| crystal | symmetry | case | functional | E$_{vac}$ − E$_F$ [eV] |
|---|---|---|---|---|
| tetragonal Mo1 Ni1 Pd1 Pt1 | P4mm, #99 | (110) surface plane, thickness t = 3.8 Å | HISS+SOC | 4.79 |